r²SCAN+rVV10 gives orthorhombic cesium lead tribromide a F_vib(50 K) of 9 meV atom⁻¹, a F_vib(100 K) of -4 meV atom⁻¹, a F_vib(200 K) of -45 meV atom⁻¹, a F_vib(298 K) of -98 meV atom⁻¹, a F_vib(600 K) of -307 meV atom⁻¹ and a F_vib(1000 K) of -643 meV atom⁻¹. DFT-r2SCAN predicts that trigonal Ca2H3Br (P-3m1, trigonal) has a F_vib(50 K) of 95 meV atom⁻¹, a F_vib(100 K) of 92 meV atom⁻¹, a F_vib(200 K) of 81 meV atom⁻¹, a F_vib(298 K) of 64 meV atom⁻¹, a F_vib(600 K) of -20 meV atom⁻¹ and a F_vib(1000 K) of -182 meV atom⁻¹. r²SCAN+U gives orthorhombic NiMnO3H (Cmc21, orthorhombic) a F_vib(50 K) of 110 meV atom⁻¹, a F_vib(100 K) of 109 meV atom⁻¹, a F_vib(200 K) of 103 meV atom⁻¹, a F_vib(298 K) of 91 meV atom⁻¹, a F_vib(600 K) of 23 meV atom⁻¹ and a F_vib(1000 K) of -116 meV atom⁻¹. r²SCAN+rVV10 gives Mn3Si2Te6 (P-31c) a F_vib(50 K) of 26 meV atom⁻¹, a F_vib(100 K) of 20 meV atom⁻¹, a F_vib(200 K) of -5 meV atom⁻¹, a F_vib(298 K) of -41 meV atom⁻¹, a F_vib(600 K) of -195 meV atom⁻¹ and a F_vib(1000 K) of -458 meV atom⁻¹. r²SCAN+rVV10 gives monoclinic ordered BaAs0.5P0.5 (Cm, monoclinic) a F_vib(50 K) of 22 meV atom⁻¹, a F_vib(100 K) of 16 meV atom⁻¹, a F_vib(200 K) of -11 meV atom⁻¹, a F_vib(298 K) of -49 meV atom⁻¹, a F_vib(600 K) of -210 meV atom⁻¹ and a F_vib(1000 K) of -482 meV atom⁻¹. r²SCAN+U predicts that rhombohedral NiZnO2 (R-3m, rhombohedral) has a F_vib(50 K) of 55 meV atom⁻¹, a F_vib(100 K) of 54 meV atom⁻¹, a F_vib(200 K) of 45 meV atom⁻¹, a F_vib(298 K) of 27 meV atom⁻¹, a F_vib(600 K) of -66 meV atom⁻¹ and a F_vib(1000 K) of -245 meV atom⁻¹.